compound, symmetry, functional, "magnitude of the Re spin magnetic moment with spin-orbit coupling, excluding 4f moments [μB]"
Ba2DyReO6, Fm-3m, r2SCAN meta-GGA, 0.85